| Formula | Space group | Functional | Predicted Ce³⁺ 5d level position below the host CBM [eV] |
|---|---|---|---|
| CaZn(CO₃)₂ | P4̄ | PBEsol, at the ground state's structure | 0.66 |
| gadolinium dioxycarbonate | Cmcm | PBEsol, at the ground state's structure | 0.53 |
| RaCaSiO₄ | Pnma | PBEsol, at the ground state's structure | 0.75 |
| KGdO2 | R-3m | r²SCAN+U, at the ground state's structure | 0.19 |